DFT results

Crystal & Space group & Method & Result \\
\hline
PbGe(PO4)2 & C2/m, no. 12 & r2SCAN shifted to the HSE06 gap+SOC & direct absorption onset at α = 1 μm⁻¹ 5.83 eV; computed energy difference ΔE (absorption onset minus band gap) 0.31 eV; direct absorption onset at α = 10 μm⁻¹ 6.02 eV; direct optical absorption coefficient α at λ = 589 nm 0.00 per μm; ideal solar cell efficiency η (thickness L = 0.5 μm, direct absorption) 0.0 % \\
Ba2AuZn3 & Fmmm & r2SCAN & average net Bader charge per Ba atom 1.21 e; average net Bader charge per Au atom -1.17 e; average net Bader charge per Zn atom -0.42 e \\